Simulation summary

DFT-r2SCAN gives Al-vacancy-assisted migration of Al-site Ru in Al a three-dimensional migration energy of 2.09 eV, a peak energy of the highest guest-atom jump of 2.09 eV, an activation energy for diffusion of 2.85 eV, a monovacancy formation energy of 0.79 eV and a vacancy–solute binding energy (positive values indicate attraction) of 0.03 eV.
r²SCAN + spin-orbit coupling gives conduction electrons in half-Heusler TiPtGe (space group F-43m) (remark: The undoped crystal's own electrons and holes change the coefficient by 10 μV/K or more up to 10¹⁹ per cm³ at 900 K, and the second set's often at heavier doping and lower temperature too. Those values hang on the gap, and on giving electrons and holes the same relaxation time) a Seebeck coefficient S at T = 900 K and doping concentration 1e+18 cm⁻³ of -351 μV K⁻¹, a Seebeck coefficient S at T = 900 K and doping concentration 1e+19 cm⁻³ of -550 μV K⁻¹, a Seebeck coefficient S at T = 900 K and doping concentration 1e+20 cm⁻³ of -369 μV K⁻¹ and a Seebeck coefficient S at T = 900 K and doping concentration 1e+21 cm⁻³ of -206 μV K⁻¹.
DFT-r2SCAN gives Hf12N13 (space group P-1) a volume of 11.9 Å³ per atom.
r²SCAN+rVV10 predicts that Cs3PaTe8 (space group I-42m) has a mean energy of the filled tellurium 5s states measured from the valence band edge of -10.72 eV, a number of electrons in occupied 5p states per Te atom of 4.3 and a mean energy of the filled tellurium 5p states measured from the valence band edge of -2.19 eV.
DFT-HSE06 gives Fr2WOCl5 (space group I4mm) a volume of 32.8 Å³ per atom.
DFT-r2SCAN gives MgPtZn2 (space group Fm-3m) a N(EF) including spin-orbit coupling of 0.27 per eV per atom and a SOC-corrected cohesive energy of 2.93 eV per atom.
DFT-HSE06 predicts that RbPbCo2Br8 (space group R-3) has a calculated minimum vertical gap between the valence and conduction bands of 0.26 eV.
DFT-r2SCAN predicts that K2Pt(PO4)2 (space group P-3) has a volume of 14.4 Å³ per atom.
DFT-r2SCAN gives Ag2InAl2 (space group P4/mbm) a color coordinate L* of 92, a CIELAB a* of -1, a CIELAB yellow-blue coordinate b* of 0.00 and a CIELAB chroma of 1.
DFT-HSE06 gives the Li_Pd defect in PdAu3 (space group P63/mmc) (1-in-6 replacement) a N(E) within ~0.4 eV of EF of 0.249 states/eV per atom.
DFT-r2SCAN gives Nb4InC3 (space group P63/mmc) an absorptive part of the interband relative permittivity at 3 eV of 18 and an absorptive part of the interband relative permittivity at 5 eV of 12.
DFT-r2SCAN gives PuGa2 (space group P6/mmm) a minimum Ga–Ga interatomic distance of 2.43 Å and a minimum Pu–Ga interatomic distance of 3.24 Å.
r²SCAN+U gives FeZr3F15 (space group R-3c) (300 K) a median mean free path of heat-carrying phonons of 12 nm, a median vg of heat-carrying phonons of 3.1 km/s and a median relaxation time τ of the heat carriers of 3.5 ps.
DFT-r2SCAN predicts that MgSc2S3 (space group Pnma) has an average QTAIM atomic volume of Mg of 5.5 Å³, an average QTAIM atomic volume of Sc of 10.9 Å³ and an average QTAIM atomic volume of S of 26.3 Å³.
DFT-r2SCAN predicts that La5Pb3S (space group P63/mcm) (remark: metallic, and in good metals electrons carry most of the heat) has a ratio of bulk modulus to shear modulus of 1.75, a longitudinal sound velocity vL of 3.55 km/s, a S-wave velocity VS of 2.02 km/s, a vm of 2.25 km/s, a θD of 210 K and a κ_min of 0.42 W/(m K).
DFT-HSE06 predicts that Ga on Si's site next to interstitial O in zinc-blende SiGe (space group F-43m) (an ordered alloy) has a defect magnetic moment μ in the q = -1 state of 0 μB.